DFT results

SG4 predicts that TaMo4 (I4/m) has a cell volume V (10 atoms) of 157.7 Å³.
r2SCAN+rVV10 gives Al3SbTe3 (No. 31) a cell volume V of 432.7 Å³, a number of atoms in the cell of 14 and a volume per atom of 30.91 Å³.
LDA gives AsLiOSr2 (No. 123) a cell volume V (Z = 1) of 100.1 Å³.
r2SCAN predicts that In2AlSb3 (P3m1) has a cell volume V (6 atoms) of 199.2 Å³ and a volume per atom of 33.20 Å³.
r2SCAN predicts that wurtzite HgSe (No. 186) has a cell volume V (4 atoms) of 118.9 Å³.
PBE predicts that SrCaF4 (P4/mmm) has a cell volume V of 92.32 Å³, a number of atoms in the cell of 6 and a volume per atom of 15.39 Å³.
vdW-DF2 predicts that Ni3Sn4 (No. 12) has a cell volume V of 288.4 Å³ and a number of atoms in the cell of 14.
revPBE gives ordered W0.8Mo0.2N (No. 8) a cell volume V of 208.9 Å³ and a number of atoms in the cell of 20.
SevenNet-l3i5 (machine-learned potential) gives CrMnPt6 (No. 123) a cell volume V (Z = 1) of 121.7 Å³.
PET-OMAD-S (machine-learned potential) gives ordered InP0.5Sb0.5 (No. 166) a cell volume V (hexagonal axes, 12 atoms) of 285.9 Å³.
SevenNet-0 (machine-learned potential) predicts that F6K5Li (No. 164) has a cell volume V (Z = 1) of 213.0 Å³.
r2SCAN+rVV10 gives C9H10N2S2 (P-1) a cell volume V (Z = 2) of 486.7 Å³.